DFT results

Formula  Symmetry  Case  Functional  G0W0 ionization potential of the most stable surface [eV]  Surface electron affinity χ at the G_0W_0 level [eV]
PbSn9O20  Cmmm  (100) surface  band alignment in G0W0 (on r²SCAN's bands)  9.41  6.56